First-principles data

r2SCAN+rVV10 gives trigonal ZnMgGe2Te4 in P3m1, trigonal a D_calc of 5.29 g/cm3, an energy above the lowest-energy combination of other phases of 81 meV atom⁻¹ and an atomization energy per atom of 3.05 eV per atom. r2SCAN+rVV10 predicts that CsBaSb in P63/mmc has a D_calc of 5.25 g/cm3 and an atomization energy per atom of 2.95 eV per atom. r2SCAN+D3 gives triclinic N2S5Cl8O4 in P1, triclinic a D_calc of 2.16 g/cm3. r²SCAN predicts that tetragonal Hf3UN4 in I4/mmm, tetragonal has a D_calc of 14.03 g/cm3, an energy above the lowest-energy combination of other phases of 102 meV atom⁻¹, an atomization energy per atom of 7.22 eV per atom and an electronic density of states at the Fermi level N(E_F) of 0.49 per eV per atom. r²SCAN gives orthorhombic YLiSiO4 in Fdd2, orthorhombic a D_calc of 3.67 g/cm3 and an atomization energy per atom of 6.27 eV per atom. GGA-PBE gives rhombohedral MnZrB2O6 in R-3, rhombohedral a D_calc of 4.13 g/cm3, an energy above the lowest-energy combination of other phases of 21 meV atom⁻¹ and an atomization energy per atom of 6.62 eV per atom. r²SCAN gives monoclinic HfAcF7 in P21/m, monoclinic a D_calc of 7.25 g/cm3, an energy above the lowest-energy combination of other phases of -6 meV atom⁻¹ and an atomization energy per atom of 6.09 eV per atom. r²SCAN predicts that cubic TlSc3B in Pm-3m, cubic has a D_calc of 5.69 g/cm3, an atomization energy per atom of 4.51 eV per atom and an electronic density of states at the Fermi level N(E_F) of 0.78 per eV per atom. r²SCAN predicts that hexagonal NiLiSi in P63/mmc, hexagonal has a D_calc of 4.52 g/cm3, an atomization energy per atom of 4.02 eV per atom and an electronic density of states at the Fermi level N(E_F) of 0.33 per eV per atom. r2SCAN+U+rVV10 gives monoclinic VOCl2 (vanadium oxydichloride) in C2/c, monoclinic a D_calc of 3.07 g/cm3 and an energy above the lowest-energy combination of other phases of -47 meV atom⁻¹. As measured, VOCl2 (Immm) has a density of 2.88 g/cm³ (293 K, pycnometry). r2SCAN+rVV10 gives tetragonal LiAsH2 in P-421m, tetragonal a D_calc of 2.40 g/cm3 and an atomization energy per atom of 2.49 eV per atom. GGA-PBE predicts that PrAs in Fm-3m has a D_calc of 6.35 g/cm3, an energy above the lowest-energy combination of other phases of -323 meV atom⁻¹ and an electronic density of states at the Fermi level N(E_F) of 0.112 per eV per atom. Experiment gives PrAs (Fm-3m) a density of 6.606 g/cm³ (NaCl type). r²SCAN gives orthorhombic OsO2F in C2221, orthorhombic a D_calc of 8.85 g/cm3, an energy above the lowest-energy combination of other phases of 37 meV atom⁻¹, an atomization energy per atom of 5.00 eV per atom and an electronic density of states at the Fermi level N(E_F) of 0.10 per eV per atom. r²SCAN gives orthorhombic Pb3Ca in Imm2, orthorhombic a D_calc of 9.04 g/cm3, an atomization energy per atom of 2.94 eV per atom and an electronic density of states at the Fermi level N(E_F) of 0.61 per eV per atom. GGA-PBE predicts that rhombohedral FeNiNaF6 in R3, rhombohedral has a D_calc of 3.55 g/cm3, an energy above the lowest-energy combination of other phases of 14 meV atom⁻¹ and an atomization energy per atom of 4.13 eV per atom. r2SCAN+rVV10 predicts that rhombohedral Hf2CdSrO6 in R3, rhombohedral has a D_calc of 8.27 g/cm3, an energy above the lowest-energy combination of other phases of 40 meV atom⁻¹ and an atomization energy per atom of 6.62 eV per atom.